r2SCAN+rVV10 run on Cu3Rb2Se3 [Cmcm, no. 63] finished: cell volume V (32 atoms) = 911.4 Å³
r2SCAN+rVV10 run on MoKRbSe4 [P21/m, no. 11] finished: cell volume V (14 atoms) = 442.0 Å³